BaAuAmSe3 (space group Cmcm) by r2SCAN+rVV10 => formation energy relative to the convex hull 0.0 meV/atom, atomisation energy per atom 4.39 eV/atom, density of states at the Fermi energy 0.57 per eV per atom, γ_band 8.10 mJ/(mol K²), density 8.34 g/cm3, energy of formation including the spin-orbit interaction -1.608 eV/atom
YPdBi (space group P63mc) by DFT-r2SCAN => formation energy relative to the convex hull 91 meV/atom, atomisation energy per atom 4.46 eV/atom, density of states at the Fermi energy 0.08 per eV per atom, γ_band 0.54 mJ/(mol K²), density 9.34 g/cm3, energy of formation including the spin-orbit interaction -0.924 eV/atom
YbAu2 (space group I4/mmm) by DFT-r2SCAN => formation energy relative to the convex hull 0.0 meV/atom, atomisation energy per atom 3.78 eV/atom, density of states at the Fermi energy 1.49 per eV per atom, γ_band 10.53 mJ/(mol K²), density 15.07 g/cm3, energy of formation including the spin-orbit interaction -0.844 eV/atom
Y3Bi2Se (space group P-3m1) by r2SCAN+rVV10 => formation energy relative to the convex hull 18 meV/atom, atomisation energy per atom 4.89 eV/atom, density of states at the Fermi energy 0.28 per eV per atom, γ_band 4.02 mJ/(mol K²), density 7.40 g/cm3, energy of formation including the spin-orbit interaction -1.407 eV/atom
V2AuAl (space group I4/mmm) by DFT-r2SCAN => formation energy relative to the convex hull 0.0 meV/atom, atomisation energy per atom 4.46 eV/atom, density of states at the Fermi energy 0.49 per eV per atom, γ_band 4.60 mJ/(mol K²), density 9.10 g/cm3, energy of formation including the spin-orbit interaction -0.396 eV/atom
Co3B (space group Cmcm) by DFT-r2SCAN => formation energy relative to the convex hull 44 meV/atom, atomisation energy per atom 5.19 eV/atom, density of states at the Fermi energy 0.80 per eV per atom, γ_band 7.48 mJ/(mol K²), density 8.48 g/cm3; vs experiment: Co3B (Pnma): Sommerfeld coefficient = 21.148 mJ/(mol K²); Co3B (orthorhombic, Pnma): density = 8.13 g/cm³ (theoretical density)
Ni12Cu3Zn (space group P4/mmm) by DFT-r2SCAN => formation energy relative to the convex hull 46 meV/atom, atomisation energy per atom 4.30 eV/atom, density of states at the Fermi energy 0.76 per eV per atom, γ_band 28.8 mJ/(mol K²), density 9.25 g/cm3
GaHf2Te4 (space group C2/m) by r2SCAN+rVV10 => formation energy relative to the convex hull 131 meV/atom, atomisation energy per atom 4.50 eV/atom, density of states at the Fermi energy 0.35 per eV per atom, γ_band 5.74 mJ/(mol K²), density 7.30 g/cm3, energy of formation including the spin-orbit interaction -0.715 eV/atom
EuZnPH (space group P63mc) by DFT-r2SCAN => formation energy relative to the convex hull 0.0 meV/atom, atomisation energy per atom 3.21 eV/atom, density of states at the Fermi energy 0.20 per eV per atom, γ_band 1.88 mJ/(mol K²), density 5.93 g/cm3
Mg2Pd4Cu3 (space group C2/m) by DFT-r2SCAN => formation energy relative to the convex hull 58 meV/atom, atomisation energy per atom 3.87 eV/atom, density of states at the Fermi energy 0.28 per eV per atom, γ_band 5.94 mJ/(mol K²), density 8.70 g/cm3
Co2ZrGa (space group P63/mmc) by DFT-r2SCAN => formation energy relative to the convex hull 103 meV/atom, atomisation energy per atom 4.83 eV/atom, density of states at the Fermi energy 0.57 per eV per atom, γ_band 5.40 mJ/(mol K²), density 7.85 g/cm3
Nb2ZnC (space group P63/mmc) by DFT-r2SCAN => formation energy relative to the convex hull 81 meV/atom, atomisation energy per atom 5.92 eV/atom, density of states at the Fermi energy 0.30 per eV per atom, γ_band 2.84 mJ/(mol K²), density 7.52 g/cm3
Hf3ZnO (space group Cmcm) by DFT-r2SCAN => formation energy relative to the convex hull 40 meV/atom, atomisation energy per atom 5.91 eV/atom, density of states at the Fermi energy 0.51 per eV per atom, γ_band 6.00 mJ/(mol K²), density 12.67 g/cm3, energy of formation including the spin-orbit interaction -1.227 eV/atom
Nb3WMn4 (space group Pmmm) by DFT-r2SCAN => formation energy relative to the convex hull 127 meV/atom, atomisation energy per atom 4.94 eV/atom, density of states at the Fermi energy 0.38 per eV per atom, γ_band 7.20 mJ/(mol K²), density 10.16 g/cm3, energy of formation including the spin-orbit interaction 0.084 eV/atom
Ca8Pd2Au3 (space group Cmmm) by DFT-r2SCAN => formation energy relative to the convex hull 66 meV/atom, atomisation energy per atom 3.32 eV/atom, density of states at the Fermi energy 0.54 per eV per atom, γ_band 16.6 mJ/(mol K²), density 5.18 g/cm3, energy of formation including the spin-orbit interaction -0.622 eV/atom
Mg7Zn3 (space group P63mc) by DFT-r2SCAN => formation energy relative to the convex hull 43 meV/atom, atomisation energy per atom 1.67 eV/atom, density of states at the Fermi energy 0.31 per eV per atom, γ_band 7.4 mJ/(mol K²), density 3.02 g/cm3; vs experiment: Mg7Zn3 (amorphous): density = 2.92 g/cm³
La3Rh2PtSn3 (space group P-62m) by DFT-r2SCAN => formation energy relative to the convex hull 37 meV/atom, atomisation energy per atom 5.23 eV/atom, density of states at the Fermi energy 0.51 per eV per atom, γ_band 10.80 mJ/(mol K²), density 9.31 g/cm3, energy of formation including the spin-orbit interaction -0.990 eV/atom
Ho12Pt7In (space group I4/mcm) by DFT-r2SCAN (remark: 4f levels left out) => formation energy relative to the convex hull 0.0 meV/atom, density of states at the Fermi energy 0.60 per eV per atom, γ_band 28.0 mJ/(mol K²), density 12.15 g/cm3, energy of formation including the spin-orbit interaction -1.131 eV/atom
SrCa2Mg9 (space group R-3m) by DFT-r2SCAN => formation energy relative to the convex hull 8 meV/atom, atomisation energy per atom 1.87 eV/atom, density of states at the Fermi energy 0.61 per eV per atom, γ_band 17.4 mJ/(mol K²), density 1.91 g/cm3
Sc6GaAs2Se3 (space group C2/m) by DFT-r2SCAN => formation energy relative to the convex hull 34 meV/atom, atomisation energy per atom 4.94 eV/atom, density of states at the Fermi energy 0.29 per eV per atom, γ_band 8.3 mJ/(mol K²), density 4.87 g/cm3
Mn2Ta9S6 (space group P-62m) by DFT-r2SCAN => formation energy relative to the convex hull 35 meV/atom, atomisation energy per atom 6.40 eV/atom, density of states at the Fermi energy 0.52 per eV per atom, γ_band 21.1 mJ/(mol K²), density 10.47 g/cm3, energy of formation including the spin-orbit interaction -0.764 eV/atom
YRhAl4Ge2 (space group R-3m) by DFT-r2SCAN => formation energy relative to the convex hull 0.0 meV/atom, atomisation energy per atom 4.63 eV/atom, density of states at the Fermi energy 0.22 per eV per atom, γ_band 4.24 mJ/(mol K²), density 4.83 g/cm3
Y2MnRh3 (space group R-3m) by DFT-r2SCAN => formation energy relative to the convex hull 0.0 meV/atom, atomisation energy per atom 5.36 eV/atom, density of states at the Fermi energy 0.52 per eV per atom, γ_band 7.38 mJ/(mol K²), density 8.42 g/cm3
ScPt2Zn3 (space group P6/mmm) by DFT-r2SCAN => formation energy relative to the convex hull 42 meV/atom, atomisation energy per atom 4.03 eV/atom, density of states at the Fermi energy 0.52 per eV per atom, γ_band 7.38 mJ/(mol K²), density 10.85 g/cm3, energy of formation including the spin-orbit interaction -0.709 eV/atom